Computed values

We ran DFT (r2SCAN) on Sm3(BO3)S3 (P-1) (remark: 4f levels left out) and found that its E_hull is 0.0 meV per atom and its ρ is 5.79 g/cc.